First-principles data

| Crystal | Symmetry | Functional | Remark | Magnetic moment [μB/formula unit] |
|---|---|---|---|---|
| rhombohedral K2Sn2O3 | R-3m | HSE06 | - | 0.00 |
| WMnNi2 | I4/mmm | PBEsol | - | 1.88 |
| C2 Ce2 Cl1 | C2/c | r²SCAN | - | 0.00 |
| Cl1 Cr1 S1 | P3m1 | HLE17 | - | 3.00 |
| RbHgCrO4 | C2/m | r²SCAN+rVV10 | - | 0.00 |
| Al4 Cs1 Li1 Sb2 Te4 | C2 | optB86b-vdW | - | 0.00 |
| In3C2 | Pmmm | r²SCAN | - | 0.00 |
| Hf4MoC5 | C2/m | r²SCAN | - | 0.00 |
| barium zirconium titanium oxide Ba8ZrTi7O24 | I4mm | r²SCAN | - | 0.00 |
| Ba-Co-Pb compound BaCo2Pb2 | I4/mmm | LDA | another spin order may be lower | 0.93 |
| Ti-Au compound Ti2Au | I4/mmm | r²SCAN | - | 0.00 |
| Ag2 Al1 B1 Se4 | I-4 | r²SCAN+rVV10 | - | 0.00 |